{"formula": "non-crystalline indium tin zinc oxide (In₀.₃₈Sn₀.₃₆Zn₀.₂₆O₁.₅₅)", "xc": "r²SCAN+rVV10", "remark": "a learned potential made the glass", "density [g/cm³]": 6.51}
{"formula": "monoclinic Cu₂S₃Si", "xc": "DFT (r2SCAN)", "remark": "signs depend on the cell's orientation", "ions' part of the Pockels coefficient (r21) [pm/V]": 0.81, "ions' part of the Pockels coefficient (r62) [pm/V]": 0.76, "ions' part of the Pockels coefficient (r42) [pm/V]": -0.62, "ions' part of the Pockels coefficient (r11) [pm/V]": -0.63, "ions' part of the Pockels coefficient (r23) [pm/V]": -0.14, "ions' part of the Pockels coefficient (r31) [pm/V]": 0.44}
{"formula": "rhombohedral SrZrN₂ (101̄4)/hexagonal MgTe (112̄0)", "xc": "r²SCAN+rVV10", "work of separation [J/m²]": 0.65, "shortest distance across [Å]": 2.03, "interface dipole [eV]": -1.72}
{"formula": "C₄HfMoNb₂", "sg": "C2/m, #12", "xc": "vdW-DF-C09", "density of states within about 0.2 eV of the Fermi level [states/eV per atom]": 0.422}
{"formula": "LaTi2PdAu", "sg": "I4mm", "case": "on the lattice of LaTi2PdRh", "xc": "DFT (PBEsol)", "lowest optical phonon at the zone centre (negative if imaginary) [cm⁻¹]": 89.90}
{"formula": "Br₃ClFeNa", "sg": "P1, #1", "case": "on the lattice of AgFeClBr3", "xc": "hybrid DFT (HSE06)", "calculated band gap [eV]": 3.1}
{"formula": "La3Pt4As4", "sg": "Immm", "xc": "DFT (r2SCAN)", "interband ε2 (0.5 eV)": 37, "interband ε2 (0.75 eV)": 31, "interband ε2 (1 eV)": 27, "interband ε2 (1.25 eV)": 18, "interband ε2 (1.5 eV)": 15, "interband ε2 (2 eV)": 13}
{"formula": "cubic PtSn₂ (111)/tetragonal BaTiO₃ (210)", "xc": "r²SCAN+rVV10", "shortest distance across [Å]": 2.08, "interface dipole [eV]": 2.22}
{"formula": "HgMg₄S₂Se₃", "sg": "R3m, #160", "xc": "DFT (PBEsol)", "lowest optical phonon at the zone centre (negative if imaginary) [cm⁻¹]": 22.22}
{"formula": "CuNbTe₂", "sg": "P6₃mc, #186", "xc": "DFT (r2SCAN)", "volume [Å³/atom]": 23}
{"formula": "Sr3Ga3N5", "sg": "P-1", "xc": "hybrid DFT (HSE06)", "calculated least direct gap [eV]": 2.56, "calculated band gap with spin-orbit coupling [eV]": 2.56}
{"formula": "F₄LiPd", "sg": "P2₁/c, #14", "xc": "DFT (r2SCAN)", "magnetic moment [μB/atom]": 0.0}
{"formula": "Fe₆Ge₆Ti", "sg": "P6/mmm, #191", "xc": "DFT (r2SCAN)", "bulk modulus [GPa]": 142}
{"formula": "MnSi₂V₅", "sg": "P4̄m2, #115", "case": "neutral vanadium antisite on the manganese site, 32-atom cell", "xc": "DFT (PBEsol)", "density of states within about 0.4 eV of the Fermi level [states/eV per atom]": 0.989}
{"formula": "CdCu₂SSe₃Sn", "sg": "Cm, #8", "case": "+3% uniaxial strain along [010]", "xc": "hybrid DFT (HSE06)", "calculated smallest direct gap [eV]": 0.748, "energy relative to the unstrained cell [meV/atom]": 4.523, "uniaxial stress, positive in tension [GPa]": 2.046}
{"formula": "Cr₅S₈Sr", "sg": "Cm, #8", "xc": "DFT (r2SCAN)", "states at the Fermi level per eV per atom of its element (Sr 4d)": 0.080, "states at the Fermi level per eV per atom of its element (Cr 3d)": 0.50, "states at the Fermi level per eV per atom of its element (S 3p)": 0.11}